{"compound": "orthorhombic AlNi₄Pd₂Ti₅", "space_group": "Imm2, orthorhombic", "method": "r2SCAN", "remark": "another spin order may be lower", "net moment per formula unit [μB]": 2.57}